DFT results

r2SCAN with HSE06 band edges predicts that the point defect N$_\text{O}$ in karrooite (magnesium dititanate) (Cmcm) (8f site at (0, 0.31, 0.06)) has a unpaired electrons (charge +3) of 2, a unpaired electrons (charge +2) of 1, a unpaired electrons (charge +1) of 0.00 and a unpaired electrons (charge -1) of 0.00.
r2SCAN+rVV10 with HSE06 band edges predicts that Pb on Mo's site in 2H-MoS2 (P63/mmc) has a unpaired electrons (charge -1) of 1 and a unpaired electrons (charge -2) of 0.00.